Fr2SiS3 in C2/m by r2SCANh => ΔEf -1.25 eV per atom
Li5Te2Br in R3m by HSEsol => ΔEf -1.26 eV per atom
Ta2RuCu in P4mm by DFT (LDA) (remark: doubtful: it includes the strain energy of another functional's geometry) => ΔEf -0.08 eV per atom
Li6SrSi4 in R-3c by DFT-r2SCAN => ΔEf -0.23 eV per atom
VB3O6 in P2_1/m by r2SCAN+U => ΔEf -2.50 eV per atom
FeOCl in Pmmn by r2SCAN+rVV10 => ΔEf -1.47 eV per atom; vs observed: formation enthalpy = -97.65 kcal/mol (298 K)
BaAs in Pnma by DFT-PBE => ΔEf -0.90 eV per atom
RbCu3Br4 in I222 by r2SCAN+rVV10 => ΔEf -0.71 eV per atom
PdBeSi in F-43m by DFT-r2SCAN => ΔEf -0.20 eV per atom
BeCN2 in Pnma by DFT-r2SCAN => ΔEf -0.59 eV per atom
RuSi2BP5 in P1 by DFT-PBE => ΔEf -0.39 eV per atom
KB3O5 in Cm by r2SCAN+rVV10 => ΔEf -2.58 eV per atom; vs observed: KB3O5 (phase not stated): formation enthalpy = -2.6679 eV/atom (polycrystal, 298 K, solution calorimetry)
BaAlGeH in P-3m1 by r2SCAN+rVV10 => ΔEf -0.64 eV per atom
UNbO4(OH)2 in Cm by r2SCAN+rVV10 => ΔEf -2.54 eV per atom
K3Pd2AuH7 in P4/mmm by r2SCAN+rVV10 => ΔEf -0.23 eV per atom
Ti5ON4 in I4/m by DFT-PBEsol => ΔEf -2.07 eV per atom
ZnCdTi3O8 in R3m by DFT-PBEsol => ΔEf -2.49 eV per atom
LaSn in Cmcm by DFT-r2SCAN => ΔEf -0.92 eV per atom
Li11Sm2Ir3 in P4/mmm by DFT-r2SCAN => ΔEf -0.17 eV per atom
Co3S2 in R32 by DFT-r2SCAN => ΔEf -0.16 eV per atom
HgB2S4 in P-1 by DFT-r2SCAN => ΔEf -0.39 eV per atom
CdCoVO4 in Imma by DFT-r2SCAN => ΔEf -1.80 eV per atom
PbMnF6 in R-3m by r2SCAN+U => ΔEf -2.42 eV per atom
InCu2Sb in P-6m2 by DFT-PBEsol => ΔEf -0.03 eV per atom
TlLuS2 in P-3m1 by r2SCAN+rVV10 => ΔEf -1.66 eV per atom
NaBa2TcH6 in Fm-3m by DFT-PBEsol => ΔEf -0.45 eV per atom
BaMg5Sb4 in Pmmn by DFT-r2SCAN => ΔEf -0.71 eV per atom
Sc2GeTe in R-3m by r2SCAN+rVV10 => ΔEf -1.20 eV per atom
Sr3Re2O9 in R-3m by DFT-PBE => ΔEf -2.29 eV per atom
VO2 in Imma by DFT-r2SCAN => ΔEf -2.60 eV per atom; vs observed: VO2 (alpha, monoclinic, P21/c): formation enthalpy = -717.6 kJ/mol, or -2.479 eV/atom (298 K)
CsSnBrICl in P4/mmm, 1/1 superlattice by PW91+SOC (remark: doubtful: it includes the strain energy of another functional's geometry) => ΔEf -1.25 eV per atom
KLaO2 in Fd-3m by DFT-r2SCAN => ΔEf -2.86 eV per atom